First-principles data

When a TaY/a-Al$_{2}$O$_{3}$ stack is calculated with r²SCAN (remark: a learned potential made the glass), the Φ$_{m}$ of the separated electrode is 2.926 eV and the unrelaxed work of separation is 3.197 J/m2.
We ran HSE06 on HfVF6 (Fm-3m) and found that its high-frequency dielectric constant is 2.07, its refraction index is 1.44, its double refraction is 0.000, its reflectance in the transparent region below the gap is 0.033 and its optical polarizability is 8.50 Å³ per formula unit.
We ran r²SCAN+U+rVV10 on cubic Fr$_{2}$KMoCl$_{6}$ (Fm-3m) and found that its T$_{ord}$ (mean field) is 2.8 K, its Curie–Weiss θ is -8.5 K, its magnon energy bandwidth is 0.98 meV and its maximum magnon velocity v$_{max}$ is 0.80 km s⁻¹.
When tetragonal Sr$_{2}$Sc$_{2}$Sn$_{2}$O (I4/mmm) is calculated with Boltzmann equation in r²SCAN (remark: without scattering by electrons; metallic, and in good metals electrons carry most of the heat; the lattice part leaves out scattering by electrons, so may be too high), the κ$_{L}$ anisotropy (max/min) at 300 K from the r²SCAN phonon BTE is 3.24, the lattice thermal conductivity along the least conductive direction at 300 K (r2SCAN) is 1.87 W/(m K) and the average κ$_{L}$ at 300 K (BTE, r2SCAN) is 4.67 W/(m K).
When the tetragonal NbNi$_{2}$Si$_{2}$(100) surface (I4/mmm) (7.2 Å thick film) is calculated with r²SCAN, the nearest-neighbor distance averaged over all atoms is 2.300 angstrom, the extent of the slab's atomic coordinates along the surface normal is 5.782 angstrom and the shortest interatomic distance is 2.206 angstrom.
When tetragonal YRh$_{2}$GaGe (I4mm) is calculated with r²SCAN, the electric field gradient V$_{zz}$ at Y is -5.82 ×10²¹ V/m², the quadrupole asymmetry parameter for yttrium is 0.00, the electric field gradient V$_{zz}$ at Rh is -0.74 ×10²¹ V/m², the quadrupole asymmetry parameter for rhodium is 0.05, the electric field gradient V$_{zz}$ at Ga is 1.82 ×10²¹ V/m² and the quadrupole asymmetry parameter for gallium is 0.00.
We ran anisotropic Eliashberg theory in r²SCAN on antiperovskite Sc$_{3}$InB (Pm-3m) (spin-orbit: if heavy) and found that its anisotropic Eliashberg Tc with the r2SCAN functional (incl. SOC correction, if any) is 3.8 K.
We ran r²SCAN on amorphous Co57Ni27B16 (remark: a learned potential made the glass; some cells are partly ordered) and found that its dens. is 8.49 g/cm^3.